First-principles data

Q: What does r²SCAN+rVV10 give for Tl2CuHgCl6 (C2/m, No. 12)?
A: The effective mass of electrons along the crystallographic b axis is 1.7 m0 and the electron effective mass at 16° from the normal to the ab plane is 12 m0.

Q: What does r²SCAN, from the Fermi surface give for PrNiIn4 (Cmcm, No. 63)?
A: The direction-averaged plasma frequency is 4.08 eV.